DFT (PBEsol) predicts that La4GeAsTe2 [No. 10] has a DOS within ~0.2 eV of EF of 0.336 states/eV per atom, a Voigt–Reuss–Hill shear modulus of 34.74 GPa, an E_VRH of 87.97 GPa, a VRH Poisson's ratio of 0.266, a longitudinal sound velocity vl (polycrystalline) of 4.117 km/s and an aggregate shear-wave velocity VS of 2.324 km/s.